Calculated properties

PbSnZnSe3 (P21/m)
functional: SOGGA
volume of the conventional unit cell: 316.7 Å³
number of atoms in the cell: 12

BaSr2Zr3O9 (P4/mmm)
functional: r2SCAN meta-GGA
unit cell volume: 217.4 Å³
number of atoms in the cell: 15

ordered Ta0.5Nb0.5P (Imm2, orthorhombic)
functional: r2SCAN meta-GGA
unit cell volume: 127.5 Å³
number of atoms in the cell: 8

PNbSb2O10 (Pm, monoclinic)
functional: SevenNet-l3i5 (machine-learned potential)
cell volume: 202.7 Å³
number of formula units Z: 1